Cr2MnGa [Imm2] by r2SCAN -> energy above the convex hull 44 meV per atom, cohesive energy Ec 3.33 eV atom⁻¹, DOS at EF 0.48 per eV per atom, band-structure Sommerfeld coefficient γ_band 4.52 mJ/(mol K²), mass per unit volume 6.76 g/cm3
Mg3HfCo8 [R3m, rhombohedral] by r2SCAN -> energy above the convex hull 12 meV per atom, cohesive energy Ec 4.18 eV atom⁻¹, DOS at EF 0.85 per eV per atom, band-structure Sommerfeld coefficient γ_band 23.9 mJ/(mol K²), mass per unit volume 7.50 g/cm3, E_form (SOC) -0.074 eV atom⁻¹
BaCu4Sb2 [R-3m, rhombohedral] by r2SCAN -> energy above the convex hull 88 meV per atom, cohesive energy Ec 3.55 eV atom⁻¹, DOS at EF 0.34 per eV per atom, band-structure Sommerfeld coefficient γ_band 5.60 mJ/(mol K²), mass per unit volume 7.34 g/cm3, E_form (SOC) -0.303 eV atom⁻¹
La3Ga4Si2 [C2/m] by r2SCAN -> energy above the convex hull 0.0 meV per atom, cohesive energy Ec 4.44 eV atom⁻¹, DOS at EF 0.30 per eV per atom, band-structure Sommerfeld coefficient γ_band 6.30 mJ/(mol K²), mass per unit volume 6.06 g/cm3
Co2NiAl3 [P4/mmm, tetragonal] by r2SCAN -> energy above the convex hull 5 meV per atom, cohesive energy Ec 4.73 eV atom⁻¹, DOS at EF 0.32 per eV per atom, band-structure Sommerfeld coefficient γ_band 4.44 mJ/(mol K²), mass per unit volume 6.17 g/cm3
Rh2HfGa [P4/mmm, tetragonal] by r2SCAN -> energy above the convex hull 84 meV per atom, cohesive energy Ec 5.92 eV atom⁻¹, DOS at EF 0.36 per eV per atom, band-structure Sommerfeld coefficient γ_band 3.36 mJ/(mol K²), mass per unit volume 12.29 g/cm3, E_form (SOC) -0.897 eV atom⁻¹
ZrBi4 [I-42m, tetragonal] by r2SCAN+rVV10 -> energy above the convex hull 116 meV per atom, cohesive energy Ec 3.35 eV atom⁻¹, DOS at EF 0.53 per eV per atom, band-structure Sommerfeld coefficient γ_band 6.25 mJ/(mol K²), mass per unit volume 10.23 g/cm3, E_form (SOC) -0.097 eV atom⁻¹
Ba2Pd5In3 [Ibam] by r2SCAN -> energy above the convex hull 75 meV per atom, cohesive energy Ec 3.81 eV atom⁻¹, DOS at EF 0.44 per eV per atom, band-structure Sommerfeld coefficient γ_band 10.3 mJ/(mol K²), mass per unit volume 8.10 g/cm3
La2MgAu4Ge3 [P-4m2, tetragonal] by r2SCAN -> energy above the convex hull 31 meV per atom, cohesive energy Ec 4.20 eV atom⁻¹, DOS at EF 0.33 per eV per atom, band-structure Sommerfeld coefficient γ_band 7.8 mJ/(mol K²), mass per unit volume 10.21 g/cm3, E_form (SOC) -0.729 eV atom⁻¹
WRu7 [P-6m2, hexagonal] by r2SCAN -> energy above the convex hull 0.0 meV per atom, cohesive energy Ec 6.54 eV atom⁻¹, DOS at EF 0.76 per eV per atom, band-structure Sommerfeld coefficient γ_band 14.32 mJ/(mol K²), mass per unit volume 13.43 g/cm3, E_form (SOC) -0.037 eV atom⁻¹
Sr2TaO4 [I4/mmm, tetragonal] by r2SCAN -> energy above the convex hull 88 meV per atom, cohesive energy Ec 6.34 eV atom⁻¹, DOS at EF 0.26 per eV per atom, band-structure Sommerfeld coefficient γ_band 4.27 mJ/(mol K²), mass per unit volume 6.85 g/cm3, E_form (SOC) -3.063 eV atom⁻¹
SrAuZnSi2 [I-4m2, tetragonal] by r2SCAN -> energy above the convex hull 17 meV per atom, cohesive energy Ec 3.67 eV atom⁻¹, DOS at EF 0.22 per eV per atom, band-structure Sommerfeld coefficient γ_band 2.60 mJ/(mol K²), mass per unit volume 7.00 g/cm3, E_form (SOC) -0.479 eV atom⁻¹
HfCr6Ga6 [Imm2, orthorhombic] by r2SCAN -> energy above the convex hull 97 meV per atom, cohesive energy Ec 3.51 eV atom⁻¹, DOS at EF 0.44 per eV per atom, band-structure Sommerfeld coefficient γ_band 13.4 mJ/(mol K²), mass per unit volume 7.49 g/cm3, E_form (SOC) -0.100 eV atom⁻¹
Bi5Rh2O12 [C2/m, monoclinic] by r2SCAN -> energy above the convex hull 36 meV per atom, cohesive energy Ec 4.10 eV atom⁻¹, DOS at EF 0.26 per eV per atom, band-structure Sommerfeld coefficient γ_band 11.8 mJ/(mol K²), mass per unit volume 8.93 g/cm3, E_form (SOC) -1.004 eV atom⁻¹
Sr2PdCu4Ge3 [P-4m2, tetragonal] by r2SCAN -> energy above the convex hull 88 meV per atom, cohesive energy Ec 3.85 eV atom⁻¹, DOS at EF 0.39 per eV per atom, band-structure Sommerfeld coefficient γ_band 9.2 mJ/(mol K²), mass per unit volume 6.83 g/cm3
Ca3YSn12 [P4/mmm, tetragonal] by r2SCAN -> energy above the convex hull 56 meV per atom, cohesive energy Ec 3.47 eV atom⁻¹, DOS at EF 0.37 per eV per atom, band-structure Sommerfeld coefficient γ_band 13.9 mJ/(mol K²), mass per unit volume 6.42 g/cm3, E_form (SOC) -0.370 eV atom⁻¹
Ba3Ag2Si4 [C2/m, monoclinic] by r2SCAN -> energy above the convex hull 67 meV per atom, cohesive energy Ec 3.82 eV atom⁻¹, DOS at EF 0.55 per eV per atom, band-structure Sommerfeld coefficient γ_band 11.70 mJ/(mol K²), mass per unit volume 5.01 g/cm3
Sc3NiGe3 [C2/m, monoclinic] by r2SCAN -> energy above the convex hull 4 meV per atom, cohesive energy Ec 4.92 eV atom⁻¹, DOS at EF 0.44 per eV per atom, band-structure Sommerfeld coefficient γ_band 7.21 mJ/(mol K²), mass per unit volume 5.56 g/cm3
LaCrSi3 [P63/mmc, hexagonal] by r2SCAN -> energy above the convex hull 53 meV per atom, cohesive energy Ec 4.76 eV atom⁻¹, DOS at EF 0.32 per eV per atom, band-structure Sommerfeld coefficient γ_band 3.80 mJ/(mol K²), mass per unit volume 5.11 g/cm3
Sc7Zr2 [P-31m] by r2SCAN -> energy above the convex hull 70 meV per atom, cohesive energy Ec 4.33 eV atom⁻¹, DOS at EF 1.16 per eV per atom, band-structure Sommerfeld coefficient γ_band 24.57 mJ/(mol K²), mass per unit volume 3.75 g/cm3
ordered ScHf0.5Zr0.5 [R3m, rhombohedral] by r2SCAN -> energy above the convex hull 80 meV per atom, cohesive energy Ec 4.96 eV atom⁻¹, DOS at EF 1.22 per eV per atom, band-structure Sommerfeld coefficient γ_band 5.76 mJ/(mol K²), mass per unit volume 6.33 g/cm3, E_form (SOC) 0.065 eV atom⁻¹
SrLa2Te3 [P-3m1, trigonal] by r2SCAN+rVV10 -> energy above the convex hull 15 meV per atom, cohesive energy Ec 4.88 eV atom⁻¹, DOS at EF 0.44 per eV per atom, band-structure Sommerfeld coefficient γ_band 6.24 mJ/(mol K²), mass per unit volume 5.96 g/cm3, E_form (SOC) -1.886 eV atom⁻¹
YZrZn [P4/nmm, tetragonal] by r2SCAN -> energy above the convex hull 79 meV per atom, cohesive energy Ec 3.94 eV atom⁻¹, DOS at EF 0.97 per eV per atom, band-structure Sommerfeld coefficient γ_band 6.84 mJ/(mol K²), mass per unit volume 5.73 g/cm3
Sr6AsS4 [Cmcm, orthorhombic] by r2SCAN+rVV10 -> energy above the convex hull 47 meV per atom, cohesive energy Ec 4.53 eV atom⁻¹, DOS at EF 0.02 per eV per atom, band-structure Sommerfeld coefficient γ_band 0.7 mJ/(mol K²), mass per unit volume 3.75 g/cm3
La2Al3Si4 [Cmce, orthorhombic] by r2SCAN -> energy above the convex hull 78 meV per atom, cohesive energy Ec 4.57 eV atom⁻¹, DOS at EF 0.31 per eV per atom, band-structure Sommerfeld coefficient γ_band 6.57 mJ/(mol K²), mass per unit volume 4.39 g/cm3
HfCuGa [P63mc, hexagonal] by r2SCAN -> energy above the convex hull 0.0 meV per atom, cohesive energy Ec 4.83 eV atom⁻¹, DOS at EF 0.19 per eV per atom, band-structure Sommerfeld coefficient γ_band 1.38 mJ/(mol K²), mass per unit volume 10.72 g/cm3, E_form (SOC) -0.466 eV atom⁻¹
SrCaAgIn [F-43m, cubic] by r2SCAN -> energy above the convex hull 65 meV per atom, cohesive energy Ec 2.66 eV atom⁻¹, DOS at EF 0.69 per eV per atom, band-structure Sommerfeld coefficient γ_band 6.56 mJ/(mol K²), mass per unit volume 4.96 g/cm3
Sc2Ru3Al [Cmmm, orthorhombic] by r2SCAN -> energy above the convex hull 17 meV per atom, cohesive energy Ec 5.68 eV atom⁻¹, DOS at EF 0.77 per eV per atom, band-structure Sommerfeld coefficient γ_band 10.86 mJ/(mol K²), mass per unit volume 7.61 g/cm3
TiVMoMn [P4mm] by r2SCAN -> energy above the convex hull 74 meV per atom, cohesive energy Ec 4.65 eV atom⁻¹, DOS at EF 1.16 per eV per atom, band-structure Sommerfeld coefficient γ_band 10.96 mJ/(mol K²), mass per unit volume 7.04 g/cm3
Sr4AgSn3 [Pmm2, orthorhombic] by r2SCAN -> energy above the convex hull 62 meV per atom, cohesive energy Ec 3.12 eV atom⁻¹, DOS at EF 0.40 per eV per atom, band-structure Sommerfeld coefficient γ_band 7.60 mJ/(mol K²), mass per unit volume 4.89 g/cm3, E_form (SOC) -0.638 eV atom⁻¹
Ta4VS8 [P63/mmc, hexagonal] by r2SCAN -> energy above the convex hull 0.0 meV per atom, cohesive energy Ec 5.95 eV atom⁻¹, DOS at EF 0.32 per eV per atom, band-structure Sommerfeld coefficient γ_band 9.9 mJ/(mol K²), mass per unit volume 7.29 g/cm3, E_form (SOC) -1.321 eV atom⁻¹
Mg8Ag6Al [R-3, rhombohedral] by r2SCAN -> energy above the convex hull 76 meV per atom, cohesive energy Ec 2.41 eV atom⁻¹, DOS at EF 0.39 per eV per atom, band-structure Sommerfeld coefficient γ_band 13.8 mJ/(mol K²), mass per unit volume 4.73 g/cm3